Calculated properties

Crystal & Symmetry & Case & Method & Remark & Net magnetic moment [μB/atom] \\
\hline
anti-K2NiF4-type Sr$_{4}$P$_{2}$O & - & - & DFT (r2SCAN) & - & 0.00 \\
rhombohedral PbMn$_{3}$(BO$_{3}$)$_{4}$ & R32 & - & r2SCAN+U & - & 0.55 \\
scheelite-type DyVO$_{4}$ & - & - & DFT (r2SCAN) & - & 0.83 \\
tetragonal BaNb$_{2}$Ni & P4bm & - & DFT (r2SCAN) & the magnetic order is undecided & 0.01 \\
rhombohedral LiMg$_{6}$V$_{6}$O$_{13}$ & R$\bar{3}$ & - & DFT (r2SCAN) & - & 0.00 \\
murdochite-type Mg$_{6}$MnO$_{8}$ & - & [001] axis strained by +1%, remaining dimensions unchanged & DFT (PBEsol) & - & 0.20 \\
orthorhombic Eu(SeO$_{3}$)Br & Pnma & - & DFT (r2SCAN) & - & 0.00 \\
monoclinic LaV$_{3}$O$_{6}$ & C2/m & - & r2SCAN+U & - & 0.20 \\